Simulation summary

r²SCAN predicts that Nb2BAs [#187] has a unit-cell volume (4 atoms) of 62.56 Å³.

HSE12+SOC gives NbMoN [P4/nmm] a unit-cell volume of 72.82 Å³ and a number of atoms in the cell of 6.

HSE06 predicts that Y6Cu2ZnAg3 [#107] has a unit-cell volume of 554.3 Å³ and a number of atoms in the cell of 24.

r²SCAN predicts that NbRhSi [#62] has a unit-cell volume of 175.7 Å³ and a number of formula units Z of 4.

LDA predicts that TlHO [#2] (remark: doubtful: it relaxed to a cell whose proportions differ from the given one's by over 8%) has a unit-cell volume of 90.79 Å³ and a number of atoms in the cell of 6.

r²SCAN gives Sc2Se3 [P21/m] a unit-cell volume of 247.6 Å³, a number of formula units Z of 2 and a volume per atom of 24.76 Å³.

GAM predicts that LuCoH6 [#166] has a unit-cell volume (hexagonal axes) of 177.8 Å³ and a number of formula units Z of 3.

PBEsol gives Ti3MoCN [#44] a unit-cell volume of 150.4 Å³ and a number of atoms in the cell of 12.

PBEsol gives SrNdCrO4 [I4mm] a unit-cell volume of 176.7 Å³ and a number of formula units Z of 2.

PET-MAD-S 1.6 (machine-learned potential) gives Ba2LaTaO6 [Fm-3m] a unit-cell volume of 654.2 Å³ and a number of formula units Z of 4.

r²SCAN gives WRe8Ru [#38] a unit-cell volume (20 atoms) of 294.2 Å³.

r²SCAN predicts that NiIn2 [#140] has a unit-cell volume (Z = 4) of 222.9 Å³ and a volume per atom of 18.57 Å³.